Simulation summary

## GeSi$_{7}$ (space group P-43m)
MACE-MPA-0 (machine-learned potential) results
volume of the unit cell: 166.1 Å³
number of formula units Z: 1

## CaLa2ZrO6 (space group R-3)
r²SCAN results
unit cell volume (hexagonal axes, Z = 3): 446.1 Å³
volume per atom: 14.87 Å³

## HfZrSn2O8 (space group P-4m2)
MACE-MPA-0 (machine-learned potential) results
unit cell volume (12 atoms): 173.3 Å³

## PbGeTe$_{3}$ (space group P-31m)
optB86b-vdW results
conventional cell volume: 324.9 Å³
number of formula units Z: 2